crystal & symmetry & method & remark & result \\
\hline
LaSnO2Br & Cm & MACE-MPA-0 (machine-learned potential) & - & volume of the unit cell 633.9 Å³; number of formula units Z 6; volume per atom 21.13 Å³ \\
Ti$_3$Sb & Pm-3n, no. 223 & HSE06 & - & volume of the unit cell (8 atoms) 139.3 Å³; volume per atom 17.42 Å³ \\
In$_2$CdGeAs$_4$ & P-42m, no. 111 & r2SCAN+rVV10 & - & volume of the unit cell (8 atoms) 212.6 Å³ \\
AlPd$_6$La$_2$B & R-3m, no. 166 & r2SCAN & - & volume of the unit cell (hexagonal axes, Z = 3) 554.7 Å³; volume per atom 18.49 Å³ \\
Zn5TeSe4 & I-4m2 & r2SCAN+rVV10 & - & volume of the unit cell (20 atoms) 472.2 Å³; volume per atom 23.61 Å³ \\
Al$_2$In$_2$PAs$_3$ & R3m, no. 160 & r2SCAN & - & volume of the unit cell (hexagonal axes) 598.3 Å³; number of atoms in the cell 24 \\
Sn$_3$ZnAg$_4$Sr$_2$ & P-4m2, no. 115 & r2SCAN & - & volume of the unit cell (10 atoms) 245.2 Å³ \\
MgCu$_2$SiSeSTe$_2$ & Cm, no. 8 & MACE-MPA-0 (machine-learned potential) & - & volume of the unit cell (16 atoms) 390.7 Å³; volume per atom 24.42 Å³ \\
ZrCs$_2$PAs & Immm, no. 71 & PET-OMat-S (machine-learned potential) & doubtful: it relaxed to a cell whose proportions differ from the given one's by over 8% & volume of the unit cell (Z = 2) 370.2 Å³ \\
ZnCdO$_2$ & Cmmm, no. 65 & SevenNet-l3i5 (machine-learned potential) & - & volume of the unit cell 245.0 Å³; number of atoms in the cell 16 \\
PtZrSe$_2$Te$_2$ & Cm, no. 8 & HSE06+D3(BJ) & - & volume of the unit cell 282.0 Å³; number of formula units Z 2 \\
Hg$_2$SSe & R3m, no. 160 & r2SCAN & - & volume of the unit cell (hexagonal axes) 336.5 Å³; number of atoms in the cell 12 \\
MgVO2 & R-3m & r2SCAN & - & volume of the unit cell (hexagonal axes) 114.4 Å³; number of atoms in the cell 12 \\
GaIn$_4$P$_5$ & I-4, no. 82 & PET-MAD-S 1.6+D3(BJ) (machine-learned potential) & - & volume of the unit cell 483.4 Å³; number of formula units Z 2 \\
body-centered cubic gold & - & CHGNet 0.3.0 (machine-learned potential) & - & volume of the unit cell (2 atoms) 36.37 Å³; volume per atom 18.18 Å³ \\
Cd2MgZn3Te6 & P1 & PBEsol & - & volume of the unit cell 369.1 Å³; number of formula units Z 1 \\
Ag$_2$Sr$_2$I & R-3m, no. 166 & r2SCAN+rVV10 & - & volume of the unit cell (hexagonal axes) 493.9 Å³; number of atoms in the cell 15 \\
HfGeAs & P4/nmm, no. 129 & r2SCAN & - & volume of the unit cell 110.7 Å³; number of formula units Z 2 \\
Ta$_2$HfSi$_6$ & C222, no. 21 & r2SCAN & - & volume of the unit cell (Z = 2) 268.0 Å³ \\
Al$_5$Cu$_2$La & Immm, no. 71 & r2SCAN & - & volume of the unit cell (16 atoms) 280.5 Å³; volume per atom 17.53 Å³ \\
Ga$_3$In$_5$Au$_4$ & P-43m, no. 215 & PBEsol & - & volume of the unit cell 261.9 Å³; number of formula units Z 1 \\
CuMgO2 & Pmn2_1 & PET-OMat-S (machine-learned potential) & - & volume of the unit cell 95.82 Å³; number of atoms in the cell 8 \\
Dy2S3 & Pnma & r2SCANh & - & volume of the unit cell 428.0 Å³; number of formula units Z 4 \\
HgCd$_2$S$_2$Se & Cm, no. 8 & PBEsol & doubtful: it relaxed to a cell whose proportions differ from the given one's by over 8% & volume of the unit cell (12 atoms) 312.1 Å³ \\
GeSi$_2$O$_6$ & C2/c, no. 15 & r2SCAN & - & volume of the unit cell 502.9 Å³; number of formula units Z 4 \\
InSmS$_3$ & Pnma, no. 62 & r2SCAN+rVV10 & - & volume of the unit cell (20 atoms) 417.2 Å³ \\
C$_{11}$H$_{15}$NO$_2$ & P2$_1$, no. 4 & r2SCAN+rVV10 & - & volume of the unit cell (Z = 2) 475.0 Å³; volume per atom 8.190 Å³ \\
gallium(III) antimonide & - & MACE-MPA-0+D3(BJ) (machine-learned potential) & - & volume of the unit cell (Z = 4) 229.8 Å³; volume per atom 28.72 Å³ \\
SbAsSe$_3$ & Pnma, no. 62 & r2SCAN+rVV10 & - & volume of the unit cell (Z = 4) 516.4 Å³ \\
IrPt2Al4 & C2/m & PBEsol & - & volume of the unit cell (14 atoms) 211.1 Å³; volume per atom 15.08 Å³ \\
SnK$_2$TeO$_6$ & R3, no. 146 & PBEsol & - & volume of the unit cell (hexagonal axes, 30 atoms) 465.5 Å³ \\
Ba2Sr2Se3Te & Pmmm & LDA & - & volume of the unit cell 267.8 Å³; number of formula units Z 1; volume per atom 33.48 Å³ \\